Computed values

Calculations on orthorhombic Y2Ti3O9 (yttrium titanium oxide) in Pnma with DFT-r2SCAN yield an electron polaron level below the CBM of 0.50 eV and a self-trapping energy EST for electrons of 0.07 eV.